With HSE06 hybrid DFT, we obtain for La2O6TiZn (R-3) a unit cell volume (hexagonal axes) of 367.1 Å³, a number of formula units Z of 3 and a volume per atom of 12.24 Å³. With r2SCAN+rVV10, we obtain for As2CsIn2 (I4/mmm) a unit cell volume of 317.3 Å³ and a number of formula units Z of 2.